r2SCAN+U+rVV10 predicts that MnInF3 (P-1, triclinic) has a ΔE_hull of 88 meV/atom and a mass per unit volume of 4.69 g/cm³.
r²SCAN predicts that CsTaB2O6 (Pmn21, orthorhombic) has a ΔE_hull of 0.0 meV/atom, a cohesive energy (E_coh) of 6.60 eV/atom, a mass per unit volume of 4.90 g/cm³ and a formation energy E_f calculated with spin–orbit coupling (SOC) of -2.791 eV/atom.
r2SCAN+U predicts that olivine-type CaMnSiO4 has a ΔE_hull of 0.0 meV/atom and a mass per unit volume of 3.47 g/cm³. As measured, CaMnSiO4 (Pnma) has a density of 3.48 g/cm³ (glaucochroite).
r2SCAN+rVV10 predicts that C11H10BrN3O (P-1) has a ΔE_hull of 306 meV/atom, a cohesive energy (E_coh) of 4.92 eV/atom and a mass per unit volume of 1.78 g/cm³.